Computed values

Ba2MgN6Si6O6 (R-3, no. 148) by HSE06 => cell volume (hexagonal axes, 63 atoms) 884.9 Å³